DFT results

| Crystal | Symmetry | Case | measured | Method | Lattice thermal conductivity (κ_xx + κ_yy + κ_zz)/3 at 300 K [W m⁻¹ K⁻¹] | Phonon thermal conductivity perpendicular to the c-axis at 300 K [W m⁻¹ K⁻¹] | Lattice thermal conductivity parallel to c (300 K) [W m⁻¹ K⁻¹] | Average κ_L at 300 K (isotopically pure) [W m⁻¹ K⁻¹] |
|---|---|---|---|---|---|---|---|---|
| BeCu2SiSe4 | I-42m | - | - | PET-OMAD-S (machine-learned potential) | 8.734 | 9.489 | 7.224 | 8.964 |
| Mg2SiO4 | Fd-3m | +1.5% uniaxial strain along [111] | unstrained Mg2SiO4 (forsterite, Pnma): thermal conductivity = 3 W/(m K) (ceramic, 298 K), thermal conductivity = 3.3 W/(m K) (ceramic) | PET-MAD-S 1.6 (machine-learned potential) | 26.14 | 26.07 | 26.27 | 26.85 |
| α-GeTe | - | at 1 GPa | GeTe (R3m) at ambient pressure: thermal conductivity = 8 W/(m K) (300 K), thermal conductivity = 7 W/(m K) (300 K), thermal conductivity = 2.04 W/(m K) (lattice part) | PET-MAD-S 1.6 (machine-learned potential) | 5.265 | 5.929 | 3.936 | 5.474 |
| w-BN | P6_3mc | +0.5% biaxial strain in the (11-20) plane | unstrained BN (hexagonal, P63/mmc): thermal conductivity = 400 W/(m K) (in the basal plane), thermal conductivity = 3 W/(m K) (along c, approximate value); unstrained BN (phase not stated): thermal conductivity = 60 W/(m K) (ceramic, 298 to 373 K) | PET-OMat-S (machine-learned potential) | 585.7 | 602.1 | 552.9 | 1105 |